Calculated properties

| Formula | Space group | Method | Remark | Result |
|---|---|---|---|---|
| Ruddlesden–Popper Sr3V2O7 | I4/mmm | r²SCAN | - | cell volume V 298.8 Å³; number of formula units Z 2; volume per atom 12.45 Å³ |
| MnF4 | I4_1md | r2SCAN+U | - | conventional cell volume (20 atoms) 228.2 Å³ |
| Ti3S5O | P31m | rVV10 | - | unit cell volume (Z = 1) 170.2 Å³ |
| InGa2Al2AsSb4 | C2 | PET-OMAD-S (machine-learned potential) | - | conventional cell volume 1143 Å³; number of formula units Z 4; volume per atom 28.58 Å³ |
| Hf4Nb | P-3m1 | DFT-LDA | - | cell volume V 202.9 Å³; number of formula units Z 2; volume per atom 20.29 Å³ |
| Mg3Zn2Te5 | I-4m2 | PET-MAD-S 1.6 (machine-learned potential) | - | unit cell volume 630.5 Å³; number of formula units Z 2 |
| Sr2HfZrO6 | P4/mmm | GGA-PBEsol | - | unit-cell volume 139.7 Å³; number of atoms in the cell 10 |
| InI | Cmcm | r2SCAN+D4 | - | volume of the unit cell 294.2 Å³; number of atoms in the cell 8 |
| HfZr2S6 | C2/m | r2SCAN+D3(BJ) | - | unit cell volume (Z = 2) 405.5 Å³; volume per atom 22.53 Å³ |
| LaRh3ZnSi | P-6m2 | GGA-PBEsol | - | volume of the unit cell 99.36 Å³; number of formula units Z 1 |
| RhCu2Al3 | Cmmm | r²SCAN | - | volume of the conventional unit cell (12 atoms) 156.3 Å³ |
| BeCu3O4 | P3m1 | GGA-PBEsol | - | cell volume V (Z = 1) 77.94 Å³ |
| CsK3S2 | P-4m2 | MACE-MPA-0 (machine-learned potential) | - | cell volume V (6 atoms) 228.2 Å³ |
| HfZr2Ir2Cu | C2/m | r²SCAN | - | cell volume V 419.0 Å³; number of atoms in the cell 24; volume per atom 17.46 Å³ |
| Li2TaO3 | C2/m | DFT-LDA | - | cell volume V (Z = 4) 219.9 Å³; volume per atom 9.162 Å³ |
| Rh2AuAl | P4/mmm | r²SCAN | - | volume of the conventional unit cell (4 atoms) 58.04 Å³ |
| Ti2TaVSi4 | Pmmm | AM05 | - | unit-cell volume 112.1 Å³; number of atoms in the cell 8; volume per atom 14.01 Å³ |
| Cu2BeSiTe4 | I-4 | r²SCAN | - | cell volume (Z = 2) 400.5 Å³ |
| Al4TiSnO10 | Amm2 | r²SCAN | - | cell volume (Z = 2) 337.3 Å³ |
| NbRhAl2 | P4/mmm | PET-OMAD-S (machine-learned potential) | - | unit cell volume (Z = 1) 59.04 Å³ |
| Y2Ag2Sn | P2/m | SevenNet-0 (machine-learned potential) | doubtful: it relaxed to a cell whose proportions differ from the given one's by over 8% | unit cell volume 119.5 Å³; number of atoms in the cell 5 |
| CdZnSe2 | P3m1 | GGA-PBE | - | unit cell volume 106.4 Å³; number of atoms in the cell 4 |
| Cr2Ga2S5 | P6_3/mmc | rev-vdW-DF2 | - | volume of the conventional unit cell (Z = 2) 332.2 Å³ |
| Cu2Mg2O3 | P4/mmm | r²SCAN | - | cell volume V 73.92 Å³; number of atoms in the cell 7 |
| Ba2Ag6Al11 | R-3m | r²SCAN | - | unit cell volume (hexagonal axes, Z = 3) 1102 Å³ |
| B2 RuTi | Pm-3m | r²SCAN | - | unit cell volume 28.95 Å³; number of atoms in the cell 2; volume per atom 14.47 Å³ |
| BiW2O2Cl8 | P-1 | r2SCAN+U+rVV10 | - | unit cell volume (26 atoms) 637.0 Å³ |
| Ti5MnSb2 | I4/mcm | r²SCAN | - | volume of the conventional unit cell (Z = 4) 565.8 Å³; volume per atom 17.68 Å³ |
| WNiRu | P-6m2 | r²SCAN | - | conventional cell volume (18 atoms) 238.0 Å³ |
| RbC8 | P6/mmm | GGA-PBEsol | - | volume of the unit cell 119.6 Å³; number of formula units Z 1; volume per atom 13.29 Å³ |
| LuTlPo2 | R-3m | GGA-PBEsol | - | cell volume V (hexagonal axes, 12 atoms) 410.5 Å³ |
| NaSb | P2_1/c | r²SCAN | - | conventional cell volume 477.2 Å³; number of formula units Z 8 |